First-principles data

r2SCAN run on ZrTi3In3 (P6_3/m, No. 176) finished: hull distance = 93 meV atom⁻¹, cohesive energy per atom = 4.06 eV per atom, DOS at E_F = 0.62 per eV per atom, bare electronic specific heat coefficient γ = 10.29 mJ/(mol K²), ρ_calc = 6.87 g cm⁻³
r2SCAN run on Rb3Li2ZnF9 (P-3m1) finished: hull distance = 36 meV atom⁻¹, cohesive energy per atom = 3.56 eV per atom, DOS at E_F = 0.49 per eV per atom, bare electronic specific heat coefficient γ = 17.4 mJ/(mol K²), ρ_calc = 3.96 g cm⁻³
r2SCAN run on La3IrSn (Pnma) finished: hull distance = 0.0 meV atom⁻¹, cohesive energy per atom = 5.29 eV per atom, DOS at E_F = 0.68 per eV per atom, bare electronic specific heat coefficient γ = 8.00 mJ/(mol K²), ρ_calc = 7.79 g cm⁻³, energy of formation including the spin-orbit interaction = -0.843 eV per atom
r2SCAN run on MgPtZn2 (Pmmn) finished: hull distance = 22 meV atom⁻¹, cohesive energy per atom = 3.11 eV per atom, DOS at E_F = 0.28 per eV per atom, bare electronic specific heat coefficient γ = 2.64 mJ/(mol K²), ρ_calc = 9.78 g cm⁻³, energy of formation including the spin-orbit interaction = -0.511 eV per atom
r2SCAN+rVV10 run on RhGeSe4 (C2/m) finished: hull distance = 42 meV atom⁻¹, cohesive energy per atom = 3.82 eV per atom, DOS at E_F = 0.44 per eV per atom, bare electronic specific heat coefficient γ = 6.30 mJ/(mol K²), ρ_calc = 6.62 g cm⁻³
r2SCAN run on FeCo4Al5 (P4/mmm) finished: hull distance = 7 meV atom⁻¹, cohesive energy per atom = 4.62 eV per atom, DOS at E_F = 0.20 per eV per atom, bare electronic specific heat coefficient γ = 4.8 mJ/(mol K²), ρ_calc = 6.10 g cm⁻³
r2SCAN run on Ce5Ru19P12 (P-62m, No. 189) finished: hull distance = 0.0 meV atom⁻¹, cohesive energy per atom = 5.95 eV per atom, DOS at E_F = 0.55 per eV per atom, bare electronic specific heat coefficient γ = 46.8 mJ/(mol K²), ρ_calc = 9.21 g cm⁻³
r2SCAN run on CoNi5Ir6 (Immm, No. 71) finished: hull distance = 72 meV atom⁻¹, cohesive energy per atom = 5.84 eV per atom, DOS at E_F = 0.81 per eV per atom, bare electronic specific heat coefficient γ = 22.9 mJ/(mol K²), ρ_calc = 16.64 g cm⁻³, energy of formation including the spin-orbit interaction = 0.039 eV per atom
r2SCAN run on Ca2Pt4AuGa3 (P-4m2) finished: hull distance = 63 meV atom⁻¹, cohesive energy per atom = 4.74 eV per atom, DOS at E_F = 0.36 per eV per atom, bare electronic specific heat coefficient γ = 8.5 mJ/(mol K²), ρ_calc = 11.12 g cm⁻³, energy of formation including the spin-orbit interaction = -0.828 eV per atom
r2SCAN run on Pd6Bi2Te (Immm, No. 71) finished: hull distance = 103 meV atom⁻¹, cohesive energy per atom = 3.69 eV per atom, DOS at E_F = 0.44 per eV per atom, bare electronic specific heat coefficient γ = 9.27 mJ/(mol K²), ρ_calc = 11.14 g cm⁻³, energy of formation including the spin-orbit interaction = -0.156 eV per atom
r2SCAN run on TiNiRhPd (Pmmm, No. 47) finished: hull distance = 26 meV atom⁻¹, cohesive energy per atom = 5.30 eV per atom, DOS at E_F = 0.48 per eV per atom, bare electronic specific heat coefficient γ = 4.52 mJ/(mol K²), ρ_calc = 9.76 g cm⁻³
r2SCAN run on CaScPd2 (P4/mmm) finished: hull distance = 0.0 meV atom⁻¹, cohesive energy per atom = 4.39 eV per atom, DOS at E_F = 0.53 per eV per atom, bare electronic specific heat coefficient γ = 4.96 mJ/(mol K²), ρ_calc = 6.27 g cm⁻³
r2SCAN+rVV10 run on Ac2BiI2 (R-3m, No. 166) finished: hull distance = 4 meV atom⁻¹, cohesive energy per atom = 4.13 eV per atom, DOS at E_F = 0.34 per eV per atom, bare electronic specific heat coefficient γ = 4.00 mJ/(mol K²), ρ_calc = 7.00 g cm⁻³, energy of formation including the spin-orbit interaction = -1.485 eV per atom
r2SCAN+rVV10 run on BaThTe4 (C2/m, No. 12) finished: hull distance = 9 meV atom⁻¹, cohesive energy per atom = 4.58 eV per atom, DOS at E_F = 0.09 per eV per atom, bare electronic specific heat coefficient γ = 1.20 mJ/(mol K²), ρ_calc = 6.89 g cm⁻³, energy of formation including the spin-orbit interaction = -1.474 eV per atom
r2SCAN run on Sc3Pd4Si4 (Immm) finished: hull distance = 6 meV atom⁻¹, cohesive energy per atom = 5.24 eV per atom, DOS at E_F = 0.49 per eV per atom, bare electronic specific heat coefficient γ = 12.8 mJ/(mol K²), ρ_calc = 6.28 g cm⁻³
r2SCAN run on Sr8PtAu2N (P2/m, No. 10) finished: hull distance = 52 meV atom⁻¹, cohesive energy per atom = 3.24 eV per atom, DOS at E_F = 0.49 per eV per atom, bare electronic specific heat coefficient γ = 13.8 mJ/(mol K²), ρ_calc = 4.97 g cm⁻³, energy of formation including the spin-orbit interaction = -0.584 eV per atom
r2SCAN run on Fe2CoNiN (P4/mmm, No. 123) finished: hull distance = 103 meV atom⁻¹, cohesive energy per atom = 4.76 eV per atom, DOS at E_F = 0.53 per eV per atom, bare electronic specific heat coefficient γ = 6.20 mJ/(mol K²), ρ_calc = 7.65 g cm⁻³
r2SCAN run on BaCa2Au9 (R-3m, No. 166) finished: hull distance = 39 meV atom⁻¹, cohesive energy per atom = 3.68 eV per atom, DOS at E_F = 0.36 per eV per atom, bare electronic specific heat coefficient γ = 10.1 mJ/(mol K²), ρ_calc = 12.71 g cm⁻³, energy of formation including the spin-orbit interaction = -0.604 eV per atom
r2SCAN run on FePd12Al3 (P4/mmm, No. 123) finished: hull distance = 40 meV atom⁻¹, cohesive energy per atom = 4.53 eV per atom, DOS at E_F = 0.72 per eV per atom, bare electronic specific heat coefficient γ = 27.0 mJ/(mol K²), ρ_calc = 10.14 g cm⁻³
r2SCAN run on CoNi2Ga3 (P4/mmm, No. 123) finished: hull distance = 54 meV atom⁻¹, cohesive energy per atom = 4.06 eV per atom, DOS at E_F = 0.38 per eV per atom, bare electronic specific heat coefficient γ = 5.40 mJ/(mol K²), ρ_calc = 8.98 g cm⁻³
r2SCAN run on Zr2WPd (P4/mmm, No. 123) finished: hull distance = 100 meV atom⁻¹, cohesive energy per atom = 6.17 eV per atom, DOS at E_F = 0.62 per eV per atom, bare electronic specific heat coefficient γ = 5.84 mJ/(mol K²), ρ_calc = 10.53 g cm⁻³, energy of formation including the spin-orbit interaction = -0.291 eV per atom
r2SCAN run on Sc3Al2Ge4 (C2/m, No. 12) finished: hull distance = 12 meV atom⁻¹, cohesive energy per atom = 4.48 eV per atom, DOS at E_F = 0.32 per eV per atom, bare electronic specific heat coefficient γ = 6.84 mJ/(mol K²), ρ_calc = 4.69 g cm⁻³
r2SCAN run on Tb2Mn3Cu9P7 (P-6, No. 174) finished: hull distance = 0.0 meV atom⁻¹, DOS at E_F = 0.08 per eV per atom, bare electronic specific heat coefficient γ = 4.0 mJ/(mol K²), ρ_calc = 7.10 g cm⁻³, net magnetic moment excluding 4f moments = 4.83 μB per formula unit
r2SCAN run on Ta2NbW (Fm-3m, No. 225) finished: hull distance = 10 meV atom⁻¹, cohesive energy per atom = 7.63 eV per atom, DOS at E_F = 1.02 per eV per atom, bare electronic specific heat coefficient γ = 9.60 mJ/(mol K²), ρ_calc = 15.28 g cm⁻³, energy of formation including the spin-orbit interaction = -0.045 eV per atom
r2SCAN+rVV10 run on Bi2Se (P-3m1) finished: hull distance = 58 meV atom⁻¹, cohesive energy per atom = 2.78 eV per atom, DOS at E_F = 0.47 per eV per atom, bare electronic specific heat coefficient γ = 3.33 mJ/(mol K²), ρ_calc = 8.87 g cm⁻³, energy of formation including the spin-orbit interaction = -0.166 eV per atom
r2SCAN run on PaCu4Si3 (P4/mmm, No. 123) finished: hull distance = 0.0 meV atom⁻¹, cohesive energy per atom = 4.81 eV per atom, DOS at E_F = 0.48 per eV per atom, bare electronic specific heat coefficient γ = 9.12 mJ/(mol K²), ρ_calc = 7.96 g cm⁻³, energy of formation including the spin-orbit interaction = -0.319 eV per atom
r2SCAN run on NiIr2Cu (C2/m, No. 12) finished: hull distance = 63 meV atom⁻¹, cohesive energy per atom = 5.65 eV per atom, DOS at E_F = 1.03 per eV per atom, bare electronic specific heat coefficient γ = 9.72 mJ/(mol K²), ρ_calc = 16.29 g cm⁻³, energy of formation including the spin-orbit interaction = 0.037 eV per atom
r2SCAN run on Zr10AuBi6 (P-31m, No. 162) finished: hull distance = 20 meV atom⁻¹, cohesive energy per atom = 4.83 eV per atom, DOS at E_F = 0.67 per eV per atom, bare electronic specific heat coefficient γ = 26.9 mJ/(mol K²), ρ_calc = 9.91 g cm⁻³, energy of formation including the spin-orbit interaction = -0.449 eV per atom
r2SCAN run on Pd5AuSn4 (Immm, No. 71) finished: hull distance = 90 meV atom⁻¹, cohesive energy per atom = 4.07 eV per atom, DOS at E_F = 0.37 per eV per atom, bare electronic specific heat coefficient γ = 8.6 mJ/(mol K²), ρ_calc = 10.4 g cm⁻³, energy of formation including the spin-orbit interaction = -0.364 eV per atom
r2SCAN run on Ca4AlP (P2/c, No. 13) finished: hull distance = 84 meV atom⁻¹, cohesive energy per atom = 3.14 eV per atom, DOS at E_F = 0.31 per eV per atom, bare electronic specific heat coefficient γ = 4.32 mJ/(mol K²), ρ_calc = 1.80 g cm⁻³
r2SCAN run on EuPtAl2Ge (I4mm, No. 107) finished: hull distance = 0.0 meV atom⁻¹, cohesive energy per atom = 4.72 eV per atom, DOS at E_F = 0.53 per eV per atom, bare electronic specific heat coefficient γ = 6.25 mJ/(mol K²), ρ_calc = 8.05 g cm⁻³, energy of formation including the spin-orbit interaction = -0.934 eV per atom
r2SCAN run on YMgPt (P-62m) finished: hull distance = 7 meV atom⁻¹, cohesive energy per atom = 4.85 eV per atom, DOS at E_F = 0.78 per eV per atom, bare electronic specific heat coefficient γ = 5.55 mJ/(mol K²), ρ_calc = 8.04 g cm⁻³, energy of formation including the spin-orbit interaction = -0.995 eV per atom